Computed values

| Formula | Space group | Functional | Result |
|---|---|---|---|
| Ti$_2$Pt$_3$ | No. 63 | DFT (PBEsol) | cell volume 305.2 Å³; number of atoms in the cell 20 |
| B-Ta2O5 | C2/c | HSE06 hybrid DFT | unit cell volume (Z = 4) 336.3 Å³ |
| ScVF6 | Fm-3m | r²SCAN+U | unit cell volume 492.8 Å³; number of atoms in the cell 32; volume per atom 15.40 Å³ |
| A15 V$_3$Au | - | r2SCAN meta-GGA | volume of the conventional unit cell 113.4 Å³; number of formula units Z 2 |
| ZrSiC$_2$ | No. 156 | DFT (PBEsol) | cell volume V 263.9 Å³; number of formula units Z 5; volume per atom 13.20 Å³ |
| Nb$_6$Ga$_2$C | No. 139 | r2SCAN meta-GGA | unit cell volume (18 atoms) 293.1 Å³ |
| Ba$_2$ZnAl | No. 44 | PET-OMat-S (machine-learned potential) | cell volume (Z = 2) 266.1 Å³ |
| RuCo2PdSi8 | P2/m | MACE-MPA-0 (machine-learned potential) | volume of the conventional unit cell (12 atoms) 171.1 Å³; volume per atom 14.26 Å³ |
| Cu | - | PBE+D3(BJ) | unit cell volume (4 atoms) 45.75 Å³ |
| CSi$_4$ | No. 12 | DFT-LDA | volume of the unit cell 303.2 Å³; number of formula units Z 4 |
| ScInAlN3 | C2/m | DFT (PBE) | cell volume V (24 atoms) 266.0 Å³ |
| CaNi$_3$ | No. 166 | r2SCAN meta-GGA | unit-cell volume (hexagonal axes, 12 atoms) 198.4 Å³ |
| KBaInP$_2$ | No. 12 | r²SCAN+rVV10 | volume of the conventional unit cell 607.4 Å³; number of atoms in the cell 20 |
| Cu$_2$NiN$_2$F$_4$ | No. 10 | r²SCAN+rVV10 | volume of the unit cell 108.2 Å³; number of atoms in the cell 9 |
| Cs$_2$PbF$_4$ | No. 60 | r2SCAN meta-GGA | cell volume V 691.0 Å³; number of atoms in the cell 28 |
| TlGa$_{15}$N$_{16}$ | No. 229 | r²SCANh | unit cell volume (Z = 2) 615.0 Å³; volume per atom 9.610 Å³ |